Calculated properties

tetragonal RhPt<sub>3</sub> (No. 123); DFT-r2SCAN; lowest optical phonon at the zone centre (negative if imaginary): 79.38 cm⁻¹; mean linear thermal expansion coefficient at 300 K: 8.873 10⁻⁶/K; mean Grüneisen parameter at 300 K: 2.609; heat capacity at constant pressure at 300 K: 103.00 J/(mol K); entropy at 298.15 K: 158.20 J/(mol K)
triclinic B<sub>2</sub>S<sub>3</sub> (No. 1); r²SCAN, harmonic, at constant volume; harmonic heat capacity at 298 K by r2SCAN: 86.5 J/(mol K) [experiment: B2S3 (phase not stated): heat capacity 111.7 J/(mol K) (298 K)]
tetragonal MgPd<sub>4</sub>Sb<sub>2</sub> (No. 123); DFT-r2SCAN; energy above hull: 81 meV/atom; cohesive energy: 3.78 eV/atom; states at Fermi level: 0.44 per eV per atom; unenhanced Sommerfeld coefficient: 7.28 mJ/(mol K²); density: 9.05 g/cm³; formation energy with spin-orbit coupling: -0.459 eV/atom
monoclinic Zr<sub>3</sub>TiCo<sub>4</sub>Ge<sub>4</sub> (No. 6), +2.4% strain applied along the [100] axis; PBEsol+DMFT; electronic heat capacity coefficient γ: 26.23 mJ/(mol K²)
alpha-TiO (No. 12); DFT-r2SCAN; energy above hull: 55 meV/atom; cohesive energy: 6.51 eV/atom; states at Fermi level: 0.12 per eV per atom; unenhanced Sommerfeld coefficient: 0.56 mJ/(mol K²); density: 4.95 g/cm³ [experiment: density 4.93 g/cm³ (α, monoclinic, theoretical density); TiO (phase not stated): cohesive energy 6.44 eV per atom]
hexagonal Rh<sub>6</sub>ZnGaSn<sub>4</sub> (No. 191), lattice fixed to that of Co<sub>6</sub>ZnGaSn<sub>4</sub>; PBEsol+DMFT; electronic heat capacity coefficient γ: 18.71 mJ/(mol K²)
tetragonal ScHfRuCo (No. 99); PBEsol+DMFT; electronic heat capacity coefficient γ: 4.856 mJ/(mol K²)
rhombohedral Sc<sub>4</sub>RuZnGa<sub>2</sub>(10-10) (No. 166), slab thickness = 5.3 Å; PBEsol+DMFT; electronic heat capacity coefficient γ: 14.040 mJ/(mol K²)